Simulation summary

K4 O5 W1 (space group I4) by DFT (PBEsol) (remark: without LO-TO splitting) => highest Γ-point phonon frequency 818 cm⁻¹
LiDyP₄O₁₂ (lithium dysprosium tetraphosphate) (space group C2/c), temp. 300 K by DFT (r2SCAN) => median free path of the heat carriers 25 nm, median heat-carrier speed 3.0 km/s, thermal-conductivity-weighted median phonon lifetime 8.4 ps
As1 B2 P1 (space group P4̄m2), P-site O by r²SCAN with HSE06 band edges => ZPL position for electron capture by a center of charge +1 1.28 eV, relaxation energy for electron capture in charge state +1 0.15 eV, average phonon energy ⟨ħω⟩ for electron trapping at a defect of charge +1 58 meV, Huang–Rhys factor (lower bound) for electron capture in the +1 charge state 2.7, classical activation energy for non-radiative electron capture by a centre of charge +1 2.07 eV, peak photon energy emitted if electron capture by the +1 charge state is radiative 1.12 eV
Na1 O1 Rb1 (space group F4̄3m) by DFT (LDA) (remark: doubtful) => harmonic average of the effective mass of holes over crystal directions 3.047 m_0
α-FeSi₂ contact to GaP(001) by DFT (r2SCAN) => interface energy 1.36 J/m2
N3 Nb2 Ta1 (space group Imm2), N-site C (site 4 of 4), 1/12 substitution by SG4 => DOS within ~0.4 eV of E_F 0.252 states/eV per atom
NbVAl (space group Pnma) by DFT (r2SCAN) => Drude plasma frequency 2.29 eV, RMS Fermi velocity 1.94 ×10⁵ m/s, figure of merit ρ_0λ 19.4 ×10⁻¹⁶ Ω m², smallest principal plasma frequency 2.10 eV, ω_p,max 2.61 eV, resistivity × MFP along the best axis 15.2 ×10⁻¹⁶ Ω m²
C1 Hf2 Zn1 (space group R3m) by DFT (r2SCAN) => average Bader charge of Hf 1.59 e, average Bader charge of Zn -0.92 e, average Bader charge of C -2.26 e
Cl7 Fe1 S1 (space group P2₁/c) by r²SCAN+U+rVV10 => electron effective mass 14.00 m_0
Ag1 Bi2 Na1 S4 (space group I4̄m2) by r²SCAN shifted to the HSE06 gap => calculated absorption edge offset above E_g 0.03 eV, direct absorption onset at α = 10 μm⁻¹ 1.35 eV, coefficient of direct absorption for 589 nm light 32 per μm, ideal solar cell efficiency for a 0.5 μm thick absorber with direct absorption only 29.8 %
O4 Ti2 Y1 (space group Cmcm) by DFT (r2SCAN) => largest site-resolved magnetic moment 0.22 μ_B, spontaneous magnetization 0.00 T, min(E_non-FM) − E_FM -26 meV per magnetic atom
Ag1 Cs4 I3 (space group Cmmm), at 8 GPa by DFT (LDA) => cell volume per atom 36.0 Å3/atom
SrRuTeO6 (space group P312) by r²SCAN+D3(BJ) => largest local spin magnetic moment μ_spin 1.291 μ_B
As2 Ba1 Ge1 (space group I4̄2d), temp. 300 K by r²SCAN+rVV10 => κ_L along a in a single 100 nm grain 0.80 W/mK, single-grain lattice thermal conductivity κ_l (b axis, 100 nm grain) 0.80 W/mK, intragranular κ_lat along the c axis (grain size 100 nm) 0.47 W/mK
Ni5 Sc4 Sr1 (space group P4/mmm) by DFT (r2SCAN) => incompressibility 92 GPa
beta-silicon nitride (space group P6₃/m), temp. 600 K by DFT (r2SCAN) => median free path of the heat carriers 81 nm, median heat-carrier speed 5.8 km/s, thermal-conductivity-weighted median phonon lifetime 14 ps
Ba3 Cr1 O5 (space group I4/mcm) by r²SCAN+U (remark: has imaginary modes; without LO-TO splitting) => highest Γ-point phonon frequency 763 cm⁻¹
Ag3 C6 K1 N6 Zn1 (space group P312) by DFT (r2SCAN) (remark: doubtful: it relaxed to a cell whose proportions differ from the given one's by over 8%) => formation enthalpy 0.13 eV per atom
Pd₃B(001) [Pnma]/Sb₂S₃(100) [Pnma] contact by r²SCAN+rVV10 with HSE06 band edges (remark: this method failed a lab check: a barrier's change between two metals on one substrate) => electron injection barrier 0.72 eV, hole injection barrier 1.07 eV
Ir₃Si₄(100) [Pnma]/ZnSe(100) [F4̄3m] contact by r²SCAN+rVV10 with HSE06 band edges (remark: this method failed a lab check: a barrier's change between two metals on one substrate) => electron injection barrier 0.95 eV, hole injection barrier 1.39 eV
BaCaAu2 (space group P63/mmc) by DFT (r2SCAN) => imaginary part of the interband dielectric function at 3 eV 6.0, imaginary part of the interband dielectric function at 5 eV 3.8
Gd2SiO4Te (space group Pbcm), at 600 K by DFT (r2SCAN) => lattice thermal conductivity 1.4 W/mK, lattice thermal conductivity κ_pure of isotopically pure material 1.4 W/mK, lattice thermal conductivity at a crystallite size of 100 nm 1.3 W/mK, thermal diffusivity due to phonons 0.56 mm²/s, isochoric heat capacity per unit volume 2.50 MJ/(m³ K), heat-capacity-weighted anharmonic phonon linewidth as a percentage of frequency 3.9
Mg5Pd10Si16 (space group F-43m), holes by r²SCAN+SOC (remark: The undoped crystal's own electrons and holes change the coefficient by 10 μV/K or more up to 10²¹ per cm³ at 300 K, up to 10²¹ at 600 K and up to 10²¹ at 900 K, and the second set's often at heavier doping and lower temperature too. Those values, of which some even have their sign reversed, hang on the overlap, and on giving electrons and holes the same relaxation time. HSE06 gives these bands no gap) => Seebeck coefficient at 900 K and a carrier concentration of 1e+18 cm⁻³ -44 uV/K, Seebeck coefficient at 900 K and a carrier concentration of 1e+19 cm⁻³ -44 uV/K, Seebeck coefficient at 900 K and a carrier concentration of 1e+20 cm⁻³ -43 uV/K, Seebeck coefficient at 900 K and a carrier concentration of 1e+21 cm⁻³ -26 uV/K
YAB (YAB) (space group R32), H at an interstitial site, in the growth regime where the defect forms most readily by r²SCAN with HSE06 band edges => defect formation energy at mid-gap 1.80 eV